Computed values

When MgZrGa [I4/mmm] is calculated with r²SCAN, the colour CIELAB (L*) is 75, the colour CIELAB (a*) is -1, the colour CIELAB (b*) is -1 and the colour CIELAB (C*) is 1. When YTiGa [P4/nmm] is calculated with r²SCAN, the colour CIELAB (L*) is 77, the colour CIELAB (a*) is 2, the colour CIELAB (b*) is 5 and the colour CIELAB (C*) is 5. We ran r²SCAN on Fe2Pt [Immm] and found that its colour CIELAB (L*) is 81, its colour CIELAB (a*) is 0.00, its colour CIELAB (b*) is 3 and its colour CIELAB (C*) is 3. When ScCmO4 [P4/mmm] is calculated with r²SCAN, the colour CIELAB (L*) is 55, the colour CIELAB (a*) is 2, the colour CIELAB (b*) is 13 and the colour CIELAB (C*) is 13. When Au6Zn7 [R-3m] is calculated with r²SCAN, the colour CIELAB (L*) is 88, the colour CIELAB (a*) is 1, the colour CIELAB (b*) is 0.00 and the colour CIELAB (C*) is 1. When Nb3Ge2 [P4/mbm] is calculated with r²SCAN, the colour CIELAB (L*) is 77, the colour CIELAB (a*) is 3, the colour CIELAB (b*) is 4 and the colour CIELAB (C*) is 5.